Calculated properties

Task: estimate the r²SCAN result for RbGeIO6 (P312).
Answer: 50 K vibrational entropy 19.8 J/(mol K), 100 K vibrational entropy 54.0 J/(mol K), 200 K vibrational entropy 119.7 J/(mol K), 298 K vibrational entropy 177.3 J/(mol K), 600 K vibrational entropy 307.8 J/(mol K) and 1000 K vibrational entropy 415.8 J/(mol K)

Task: estimate the r2SCAN+U result for tetragonal GaCrBr2F (P4/mmm, tetragonal).
Answer: energy above the ground-state hull 107 meV atom⁻¹, total DOS at the Fermi energy 0.09 per eV per atom, bare electronic specific heat coefficient γ 1.10 mJ/(mol K²) and mass per unit volume 4.35 g/cc